DFT results

When Mg1 O2 Zn1 (P3m1) is calculated with DFT (LDA), the unit cell volume is 46.53 Å³ and the number of formula units Z is 1.
We ran DFT-r2SCAN on Al1 Cu1 Ga1 (F-43m) and found that its unit cell volume (12 atoms) is 187.0 Å³.
We ran PET-MAD-S 1.6 (machine-learned potential) on Al1 Ga4 P5 (I-4) and found that its unit cell volume is 405.9 Å³ and its number of formula units Z is 2.
We ran SCAN on Mo1 N2 Nb1 (P-3m1) and found that its unit cell volume (Z = 1) is 41.38 Å³.
We ran DFT-r2SCAN on Rb4KF5 (I4/m) and found that its unit cell volume (20 atoms) is 433.5 Å³.
When Au1 Bi1 Cl1 Te3 (P-3m1) is calculated with r2SCAN+D4, the unit cell volume is 361.4 Å³ and the number of atoms in the cell is 12.
We ran PET-OMat-S (machine-learned potential) on Hf1 Mo2 N1 (P4/nmm) and found that its unit cell volume is 111.0 Å³ and its number of atoms in the cell is 8.
We ran r2SCAN+rVV10 on Cs3 Te11 Ti3 (P21/c) and found that its unit cell volume is 2504 Å³ and its number of formula units Z is 4.
When Au4 Ga4 Se7 Te1 (P3m1) is calculated with rev-vdW-DF2, the unit cell volume (16 atoms) is 415.2 Å³ and the volume per atom is 25.95 Å³.
When Cl3 F1 Rb4 (Pm-3m) is calculated with DFT-PBEsol, the unit cell volume is 260.8 Å³ and the number of atoms in the cell is 8.
When TaVH (Cm) is calculated with DFT-PBEsol, the unit cell volume is 66.05 Å³, the number of atoms in the cell is 6 and the volume per atom is 11.01 Å³.
We ran WC on PdZn3 (P-6m2) and found that its unit cell volume is 56.93 Å³ and its number of formula units Z is 1.